Computed values

| Compound | Symmetry | Method | Volume [Å³ per atom] |
|---|---|---|---|
| Rh₂KSbAs | #107 | r2SCAN | 23.4 |